Computed values

Within PBEsol, ZrCl3 (zirconium trichloride) (space group #193) is found to have a ΔHf of -1.83 eV per atom. In experiments on ZrCl3 (trigonal, P-3m1), the formation enthalpy is -714.2 kJ/mol (298 K).

AgCuAl2 (space group Pmmm) was studied in HSE06 (remark: doubtful: it includes the strain energy of another functional's geometry), where its ΔHf equals -0.07 eV per atom.

Within r2SCAN+rVV10, SrTe3 (space group #113) is found to have a ΔHf of -0.95 eV per atom.

Within r2SCAN+D3(BJ), Sb3AsS6 (space group #11) (remark: doubtful: it includes the strain energy of another functional's geometry) is found to have a ΔHf of -0.26 eV per atom.